compound, symmetry, experiment, theory, result
RbY2InS4, P-6m2, -, r²SCAN+rVV10, energy above hull 34 meV/atom; cohesive energy 4.96 eV/atom; density 4.03 g/cm³
K4IrO6, R-3c, -, r2SCAN, energy above hull 20 meV/atom; cohesive energy 3.78 eV/atom; density 3.96 g/cm³; formation energy with spin-orbit coupling -1.287 eV/atom
geminite (CuHAsO4·H2O), -, density 3.65 g/cm³, r²SCAN+rVV10, energy above hull 0.0 meV/atom; cohesive energy 3.96 eV/atom; density 3.73 g/cm³
KHg2RuBr8, P-1, -, r²SCAN+rVV10, energy above hull 26 meV/atom; cohesive energy 2.46 eV/atom; density 5.53 g/cm³; formation energy with spin-orbit coupling -0.713 eV/atom
La2MnGaO6, P2_1/c, -, r²SCAN+U, energy above hull 15 meV/atom; density 6.85 g/cm³
Sr3NbV2O9, P2, -, r²SCAN+U, energy above hull 0.0 meV/atom; density 5.50 g/cm³
Cs2GaVBr6, Fm-3m, -, r²SCAN+U+rVV10, energy above hull 127 meV/atom; density 4.38 g/cm³
La2MgTiO6, C2/m, -, r2SCAN, energy above hull 5 meV/atom; cohesive energy 6.69 eV/atom; density 6.09 g/cm³
Tl2HgVCl6, I4/m, -, r²SCAN+U+rVV10, energy above hull 59 meV/atom; density 5.66 g/cm³; formation energy with spin-orbit coupling -1.125 eV/atom
K4Mo2O6S2·3H2O, C2/c, -, r2SCAN, energy above hull 0.0 meV/atom; cohesive energy 4.24 eV/atom; density 2.48 g/cm³
KPbMnBr6, P-31c, -, r²SCAN+U+rVV10, energy above hull 84 meV/atom; density 4.24 g/cm³; formation energy with spin-orbit coupling -1.120 eV/atom
NaMgSbS3, P2_1/m, -, r²SCAN+rVV10, energy above hull 58 meV/atom; cohesive energy 3.55 eV/atom; density 3.54 g/cm³; formation energy with spin-orbit coupling -1.045 eV/atom